formula & space group & system & functional & formation energy [eV per atom] \\
\hline
Pd2Ni2Si & Cmmm, orthorhombic & 1:1 superlattice & r2SCAN & -0.26 \\